According to DFT (PBE), Mn₂RuPt [P4/mmm, tetragonal] has a unit cell volume of 54.32 Å³ and a number of formula units Z of 1. At the hybrid DFT (HSE06) level, KBiCl6 [R-3m] shows a unit cell volume (hexagonal axes) of 842.1 Å³ and a number of atoms in the cell of 24. According to DFT (PBE), L21 Ru₂HfSn has a unit cell volume of 268.0 Å³ and a number of atoms in the cell of 16. At the rVV10 level, 1T-niobium disulfide shows a unit cell volume of 59.79 Å³ and a number of atoms in the cell of 3. At the DFT-LDA level, alpha-quartz silica [P3₂21, trigonal] shows a unit cell volume of 109.6 Å³ and a number of formula units Z of 3. At the CHGNet 0.3.0 (machine-learned potential) level, tantalum [Im3̄m, cubic] shows a unit cell volume (2 atoms) of 36.72 Å³. According to DFT-LDA, Pb3CdS4 [R-3m] has a unit cell volume (hexagonal axes, 24 atoms) of 569.8 Å³ and a volume per atom of 23.74 Å³. According to MACE-MPA-0 (machine-learned potential), KMn₂As₂ [I4/mmm, tetragonal] (remark: not the ground state) has a unit cell volume (10 atoms) of 212.8 Å³. According to r²SCAN+rVV10, Bi₁₂HfO₂₀ [I23, cubic] has a unit cell volume (66 atoms) of 1055 Å³. At the DFT-LDA level, CrMn₂ScN [P4/mmm, tetragonal] shows a unit cell volume (10 atoms) of 109.7 Å³. According to DFT (r2SCAN), Hf₂ZrPd₄P₄ [Pm, monoclinic] has a unit cell volume of 183.5 Å³ and a number of formula units Z of 1. According to r²SCAN+rVV10, YMoSbO7 [R-3] has a unit cell volume (hexagonal axes, Z = 6) of 883.2 Å³. At the DFT (PBEsol) level, Pd9InSn2 [P4/mmm] shows a unit cell volume (12 atoms) of 188.4 Å³ and a volume per atom of 15.70 Å³. According to TM, Re2N [P63/mmc] has a unit cell volume of 68.27 Å³ and a number of formula units Z of 2. According to DFT (r2SCAN), In₂O(PO₄) [P1̄, triclinic] has a unit cell volume (16 atoms) of 200.6 Å³. At the hybrid DFT (HSE06) level, MgCd3Zn2Se6 [P3m1] shows a unit cell volume of 319.1 Å³, a number of formula units Z of 1 and a volume per atom of 26.59 Å³.